Simulation summary

Sn4Co2Mg (R-3m, no. 166) / r2SCAN meta-GGA / bare conduction-electron plasma energy E_p: 4.63 eV / smallest eigenvalue of the unscreened plasma frequency tensor: 2.44 eV / energy of the lowest-lying plasmon: 14.97 eV / solar absorptance at zero transmittance: 44 % / fraction of daylight transmitted by a 10-nm-thick film: 29 % / spectral extent of optical hyperbolicity: 0.00 eV